Crystal; Symmetry; Case; Theory; Remark; Result
Hf-Ag-In compound Hf4AgIn; Cmmm; -; r2SCAN meta-GGA; -; "L* value 77; a* (CIELAB colour) 4; yellowness (b*) 0.00; CIELAB chroma C* 4"
LaYGeSe; R3m; -; r2SCAN+rVV10; -; "Ge 4p electron count per atom (filled states) 3.2; centroid of the occupied Ge 4p PDOS (EF = 0) -1.04 eV; Se 4p electron count per atom (filled states) 4.6; centroid of the occupied Se 4p PDOS (EF = 0) -3.72 eV"
V-Zn compound VZn8; I4/mmm; -; HISS; -; total magnetic moment per atom 0.24 μ_B/atom
lithium indium gallium selenide (Li2InGaSe4); I-4; -; r2SCAN+rVV10; -; me* 0.27 m_e
hexagonal LiAl2(OH)6Br; -; -; r2SCAN+rVV10 shifted to the HSE06 gap; -; "n(E ⊥ c) at 589 nm 1.57; refractive index at 589 nm for light polarized along c 1.63"
RbSiSe3; P-1; -; r2SCAN+rVV10; -; formation energy per atom -0.84 eV atom⁻¹
Nb-Pd-Al compound NbPdAl; I4mm; -; r2SCAN meta-GGA; -; formation energy per atom -0.60 eV atom⁻¹
enargite-type Cu3SbS4; -; Cu on the Sb site, defect formation energy minimized over growth conditions; r2SCAN with HSE06 band edges; Its formation energy is below zero at every Fermi level, so either the crystal takes up this defect in bulk, or a competing phase that would limit it isn't listed; "charge-state +1 formation energy (EF at the VB maximum) 0.12 eV; charge-state 0 formation energy (EF at the VB maximum) -0.11 eV; charge-state -2 formation energy (EF at the VB maximum) 1.41 eV"
calcium palladium indium nitride (Ca2PdInN); P4/mmm; -; PBEsol+DMFT; -; "largest screened d-shell local moment in the paramagnetic phase 0.026 μ_B; maximum instantaneous local moment of a d shell 0.712 μ_B; ratio of the quasiparticle effective mass to the band mass 1.007"
cesium samarium yttrium sulfide (Cs2SmYS4); P2/m; -; r2SCAN+rVV10; 4f levels left out; "formation energy relative to the convex hull 5 meV/atom; D_calc 4.49 g/cm^3"
Cd4Se3S; Pmn21; Se on Cd's site, site 2a at 0 0.83 0.48; r2SCAN+rVV10 with HSE06 band edges; further charges may be stable; photoluminescence linewidth at room temperature for recombination of a conduction-band electron with the defect in charge state +1 0.38 eV
RbCd(CO3)F; P-6c2; -; r2SCAN meta-GGA; -; "maximum phonon frequency 1522 cm^-1; highest LO phonon frequency at Γ 1522 cm^-1; average phonon frequency ⟨ω⟩ 416 cm^-1; equivalent Debye temperature for the first phonon frequency moment 798 K; maximum phonon gap width Δω_max 345 cm^-1; vibrational zero-point energy 77.3 meV/atom"
Ca-Cu-Zn compound Ca2Cu5Zn4; Fmmm; -; r2SCAN meta-GGA; -; worst-axis ρ0λ 16.0 ×10⁻¹⁶ Ω m²
NbRh3; Pm-3m; -; r2SCAN meta-GGA; -; "rms vibrational amplitude of niobium along a single axis at T = 0 K 0.034 Å; rms vibrational amplitude of rhodium along a single axis at T = 0 K 0.032 Å"
ZrTi2Sb; Cmcm; -; r2SCAN meta-GGA; -; total magnetic moment per atom 0.00 μ_B/atom
AgNO3 (silver nitrate); R3c; C dopant on an O site; r2SCAN with HSE06 band edges; -; "number of unpaired spins in charge state +1 1; number of unpaired spins in charge state 0 0.00; number of unpaired spins in charge state -1 1"
iridium tungsten oxide (IrWO6); P21/c; -; r2SCAN meta-GGA; -; "N(EF) with SOC 0.20 per eV per atom; SOC-corrected cohesive energy 5.29 eV atom⁻¹"
Fe-Co-Ir compound FeCo8Ir2; C2/m; -; r2SCAN meta-GGA; -; electric field gradient Vzz at Fe 1.29 ×10²¹ V/m²
Ti-Rh-Pt compound Ti4RhPt3; Pm; -; r2SCAN meta-GGA; -; "elastic constant C44 85.3 GPa; elastic constant C55 57.1 GPa; elastic constant C66 76.8 GPa; elastic constant C15 -0.4 GPa; elastic constant C25 3.0 GPa; elastic constant C35 -0.8 GPa"
C5H4CuN2O4; P21/c; -; r2SCAN+rVV10; -; "VB effective density of states at room temperature 1.9e+20 per cm³; spacing between the uppermost valence band and the next one of like spin 0.18 eV"
calcium sulfide (Ca6S5); C2/m; -; N12; -; cell volume per atom 24.0 Å³ per atom
MnCr2Se4; C2/m; -; r2SCAN meta-GGA; -; "formation energy relative to the convex hull 27 meV/atom; cohesive energy per atom 3.77 eV atom⁻¹; D_calc 5.50 g/cm^3"
Ba4Te2SeS; P2/m; -; r2SCAN+rVV10; -; VB1–VB2 splitting 0.00 eV
Rb4OIBr; Cmcm; -; r2SCAN+rVV10; -; "formation energy relative to the convex hull 16 meV/atom; cohesive energy per atom 2.85 eV atom⁻¹; D_calc 3.60 g/cm^3; spin-orbit-corrected formation energy per atom -1.548 eV atom⁻¹"